DFT results

Q: What does r²SCAN+rVV10 give for SrRh2Sn2 (P4/nmm, No. 129)?
A: The theoretical E_gap is 0.0 eV.